Ba5(BO3)3Cl (space group C2221) by DFT-r2SCAN => splitting of the top two valence bands 0.00 eV
W3Te2Se4 (space group P-6m2) by r2SCAN+rVV10 => splitting of the top two valence bands 0.62 eV